pinchite (Hg5O4Cl2) by r²SCAN + SOC → magnitude of the valence-band spin splitting 0.00 meV, α (VB spin splitting) 0.00 eV Å, magnitude of the conduction-band spin splitting 0.00 meV, linear spin-splitting coefficient of the conduction band 0.00 eV Å
Ba3In2As4 [#12] by r²SCAN + SOC → magnitude of the valence-band spin splitting 0.00 meV, α (VB spin splitting) 0.00 eV Å, magnitude of the conduction-band spin splitting 0.00 meV, linear spin-splitting coefficient of the conduction band 0.00 eV Å
Cs2HgGeTe4 [#121] by r²SCAN + SOC → magnitude of the valence-band spin splitting 0.00 meV, magnitude of the conduction-band spin splitting 0.00 meV, linear spin-splitting coefficient of the conduction band 0.15 eV Å
Rb6AuH2Cl3 [#12] by r²SCAN + SOC → magnitude of the valence-band spin splitting 0.00 meV, α (VB spin splitting) 0.00 eV Å, magnitude of the conduction-band spin splitting 0.00 meV, linear spin-splitting coefficient of the conduction band 0.00 eV Å